DFT results

[GGA-PBEsol] rhombohedral lanthanum aluminum oxide in R-3c, Ni replacing Al, 7.14% Ni-doped: total spin moment per cell = 1 μ_B, maximum local spin moment = 0.755 μ_B
[r2SCAN shifted to the HSE06 gap] Rb2LiIrF6 in Fm-3m: energy at which direct absorption first reaches 10 per micrometre = 8.53 eV, α_direct at λ = 589 nm = 0.00 per μm, photovoltaic efficiency limit of a 0.5 μm film from direct optical transitions = 0.0 %
[r2SCAN+U] Sr2Ca6Mn8O21 in P1: bulk resistivity times mean free path along the axis where the product is largest = 131 ×10⁻¹⁶ Ω m², current spin polarization = 100 %
[r2SCAN+rVV10] Rb4N2Br3 in C2/c: average atomic basin volume of rubidium from Bader analysis = 29.0 Å^3, average atomic basin volume of nitrogen from Bader analysis = 19.2 Å^3, average atomic basin volume of bromine from Bader analysis = 46.8 Å^3
[r2SCAN+U] VP2O7 in P21: effective DOS N_v (T = 300 K) = 1.2e+20 per cm³, spacing between the uppermost valence band and the next one of like spin = 0.07 eV, depth of the opposite-spin valence-band top below the VBM = 1.09 eV
[r2SCAN+rVV10] Pd(100) [Fm-3m] on top of K2Se3(010) [Cmc21]: shortest nearest-neighbour distance across the interface = 2.40 angstrom, interfacial dipole energy = 1.24 eV
[r²SCAN] Ca2RhCuIn in Imm2, (010) slab, terminated by Ca over RhCuIn: mean in-plane tensile surface stress = 1.3 N/m
[LDA] Sc2PN in P4/mmm: mean atomic volume = 14.4 Å³ per atom